{"formula": "Sr₂PdAuP₂", "sg": "P6̄m2, #187", "xc": "r2SCAN", "cell volume V [Å³]": 135.5, "number of atoms in the cell": 6}
{"formula": "CaSbAsO₆", "sg": "P3̄1m, #162", "xc": "OFR2", "cell volume V (Z = 2) [Å³]": 225.0}
{"formula": "Li₂ZnSc₂Se₄S", "sg": "Cm, #8", "xc": "r2SCAN", "unit cell volume (20 atoms) [Å³]": 497.7}
{"formula": "Cu₂HgSiTe₃S", "sg": "Pc, #7", "xc": "PET-MAD-S 1.6+D3(BJ) (machine-learned potential)", "volume of the conventional unit cell (16 atoms) [Å³]": 404.8, "volume per atom [Å³]": 25.30}
{"formula": "YInO₃", "sg": "Pna2₁, #33", "xc": "r2SCAN", "volume of the conventional unit cell [Å³]": 260.1, "number of formula units Z": 4}
{"formula": "MnMoB₂", "sg": "I4̄m2, #119", "xc": "MACE-MPA-0 (machine-learned potential)", "unit-cell volume (Z = 4) [Å³]": 148.9}
{"formula": "WPtAu", "sg": "I4mm, #107", "xc": "r2SCAN", "volume of the unit cell [Å³]": 96.08, "number of formula units Z": 2}
{"formula": "Sr₃OTe₂", "sg": "P3̄m1, #164", "xc": "r2SCAN", "unit cell volume (6 atoms) [Å³]": 179.0}
{"formula": "NbAs", "sg": "I4₁md, #109", "xc": "CHGNet 0.3.0 (machine-learned potential)", "cell volume V (Z = 4) [Å³]": 142.9}
{"formula": "KLaH₂", "sg": "P3̄m1, #164", "xc": "PBEsol", "unit-cell volume (Z = 1) [Å³]": 77.60, "volume per atom [Å³]": 19.40}
{"formula": "CdHg₂ZnS₄", "sg": "Cm, #8", "xc": "PET-MAD-S 1.6 (machine-learned potential)", "volume of the unit cell [Å³]": 386.2, "number of formula units Z": 2, "volume per atom [Å³]": 24.14}
{"formula": "Li₃Mo₂Ir₆Ga", "sg": "Immm, #71", "xc": "rev-vdW-DF2", "volume of the unit cell (Z = 2) [Å³]": 325.0, "volume per atom [Å³]": 13.54}
{"formula": "ZrMo₂C₂", "sg": "Immm, #71", "xc": "r2SCAN", "volume of the unit cell [Å³]": 134.4, "number of atoms in the cell": 10}
{"formula": "Nb₃W₃Zn₄", "sg": "Amm2, #38", "xc": "PBE", "unit cell volume (20 atoms) [Å³]": 315.3}
{"formula": "HfZr3C2", "sg": "P-3m1", "xc": "r2SCAN", "unit cell volume [Å³]": 205.8, "number of formula units Z": 2}
{"formula": "LuTaS4", "sg": "C2/c", "xc": "PET-MAD-S 1.6 (machine-learned potential)", "conventional cell volume (Z = 4) [Å³]": 502.9, "volume per atom [Å³]": 20.96}
{"formula": "Cu₂CdSnTe₄", "sg": "I4̄2m, #121", "xc": "PBEsol", "unit-cell volume (16 atoms) [Å³]": 472.0, "volume per atom [Å³]": 29.50}
{"formula": "Cs₂KAgF₆", "sg": "Fm3̄m, #225", "xc": "HSE06", "volume of the conventional unit cell [Å³]": 804.0, "number of atoms in the cell": 40, "volume per atom [Å³]": 20.10}
{"formula": "MgLaAgSi2", "sg": "I-4m2", "xc": "LDA", "unit-cell volume (Z = 2) [Å³]": 193.2, "volume per atom [Å³]": 19.32}
{"formula": "GaScN₂", "sg": "R3̄m, #166", "xc": "PBE", "volume of the unit cell (hexagonal axes) [Å³]": 128.7, "number of formula units Z": 3, "volume per atom [Å³]": 10.73}
{"formula": "Li", "sg": "Fm3̄m, #225", "xc": "PBEsol", "conventional cell volume [Å³]": 80.13, "number of atoms in the cell": 4, "volume per atom [Å³]": 20.03}
{"formula": "simple cubic Si", "xc": "r2SCAN", "volume of the conventional unit cell [Å³]": 16.09, "number of atoms in the cell": 1}
{"formula": "MnGaN2", "sg": "Pna21", "xc": "r2SCAN", "conventional cell volume (Z = 4) [Å³]": 184.2}
{"formula": "Zr₃Ru₅B₂", "sg": "P4/mbm, #127", "xc": "r2SCAN", "unit-cell volume (Z = 2) [Å³]": 282.2}
{"formula": "ErCu₃S₃", "sg": "R3̄, #148", "xc": "HSE06", "conventional cell volume (hexagonal axes) [Å³]": 738.4, "number of formula units Z": 6}
{"formula": "Sc₃InN₄", "sg": "C2/m, #12", "xc": "SevenNet-l3i5+D3(BJ) (machine-learned potential)", "cell volume V [Å³]": 185.9, "number of formula units Z": 2}
{"formula": "PbSnO₃", "sg": "R3m, #160", "xc": "rMS-RPBEl", "unit cell volume (hexagonal axes, 15 atoms) [Å³]": 214.2, "volume per atom [Å³]": 14.28}
{"formula": "Rb₄ZnAs₂", "sg": "R3̄m, #166", "xc": "PET-MAD-S 1.6 (machine-learned potential)", "unit cell volume (hexagonal axes, 21 atoms) [Å³]": 856.5, "volume per atom [Å³]": 40.79}
{"formula": "CdGeP₂ chalcopyrite", "xc": "r2SCAN", "volume of the unit cell [Å³]": 359.5, "number of atoms in the cell": 16, "volume per atom [Å³]": 22.47}
{"formula": "HfTeS", "sg": "P3̄m1, #164", "xc": "r²SCAN+rVV10", "conventional cell volume (6 atoms) [Å³]": 159.4}
{"formula": "Zr₂CuZn", "sg": "P4/mmm, #123", "xc": "SevenNet-0 (machine-learned potential)", "remark": "doubtful: it relaxed to a cell whose proportions differ from the given one's by over 8%", "volume of the unit cell [Å³]": 72.29, "number of atoms in the cell": 4}
{"formula": "Al₆P₂As₃Sb", "sg": "P3m1, #156", "xc": "LDA", "unit cell volume [Å³]": 214.1, "number of atoms in the cell": 12}